{"compound": "rubidium gold lithium selenide (Rb2AuLiSe2)", "space_group": "C2/m, no. 12", "method": "evGW0@r2SCAN", "computed bandgap energy [eV]": 3.69}